| formula | space group | theory | remark | result |
|---|---|---|---|---|
| cubic CdPtNiPb | F-43m, No. 216 | r2SCAN-L | - | density of states within about 0.2 eV of the Fermi energy 0.549 states/eV per atom; average band velocity magnitude at EF 5.395 10⁵ m/s |
| monoclinic ZrNbO4 | C2/m, No. 12 | r2SCAN | has imaginary modes | electronic dielectric constant 6.12; index of refraction (n) 2.47; double refraction 0.389; below-bandgap Fresnel reflectance 0.180; high-frequency polarizability α∞ 12.7 Å³ per formula unit; max. polar LO freq. 920 cm^-1 |